## Au(001)/HfO2(100) (polar orthorhombic hafnia type) stack
r²SCAN+rVV10 results
remark: this method failed a lab check: a work of adhesion's change between two substrates
separation work: 0.70 J/m^2
adhesion work (no more than twice the surface energy of the metal): 0.70 J/m^2
wetting angle θ: 120 °

## CuZn(110)/molybdenum disilicide-structured WSi2(101) stack
r²SCAN+rVV10 results
separation work: 2.88 J/m^2
adhesion work (no more than twice the surface energy of the metal): 2.88 J/m^2
wetting angle θ: 38 °
interlayer distance at the interface: 1.82 angstrom